- LiAgP2 [Cc]: r²SCAN unit cell volume 286.2 Å³, number of formula units Z 4
- CaIrIn2 [Cmcm, orthorhombic]: r²SCAN unit cell volume (Z = 4) 359.5 Å³
- YCrNi6 [P4/mmm, tetragonal]: r²SCAN cell volume V (8 atoms) 99.52 Å³
- SrP3 [C2/m]: MACE-MPA-0 (machine-learned potential) unit cell volume (Z = 4) 358.7 Å³
- MgGaH5 [Pnma, orthorhombic]: r²SCAN volume of the conventional unit cell 336.3 Å³, number of formula units Z 4, volume per atom 12.01 Å³
- Ba2ZrSnO6 [Fm-3m, cubic]: revTPSS unit cell volume (Z = 4) 585.3 Å³
- Ag5NiSn2 [Pm, monoclinic]: PET-OMat-S (machine-learned potential) volume of the conventional unit cell 146.3 Å³, number of formula units Z 1, volume per atom 18.29 Å³
- BaSnS3 [Pnma, orthorhombic]: HSE06 unit cell volume 494.2 Å³, number of formula units Z 4
- Sr2As2O2Se3 [C2]: r²SCAN cell volume 418.7 Å³, number of formula units Z 2, volume per atom 23.26 Å³
- PO2 [Cmc2_1, orthorhombic]: r2SCAN+rVV10 volume of the conventional unit cell 306.0 Å³, number of formula units Z 8
- silicon(IV) oxide [Cc, monoclinic]: PBEsol cell volume 372.2 Å³, number of atoms in the cell 24, volume per atom 15.51 Å³
- BiTi2O6 [P-31m, trigonal]: r²SCAN conventional cell volume (18 atoms) 212.9 Å³
- LaRh2Zn2B [P4/mmm, tetragonal]: r²SCAN cell volume V (6 atoms) 98.34 Å³
- Zn2PAt [I-42d, tetragonal]: r²SCAN cell volume V (16 atoms) 427.5 Å³
- TiMoS3Se [P3m1]: LDA unit-cell volume 106.6 Å³, number of formula units Z 1, volume per atom 17.77 Å³
- ZrTi3O8 [Immm, orthorhombic]: revTPSS cell volume 269.0 Å³, number of atoms in the cell 24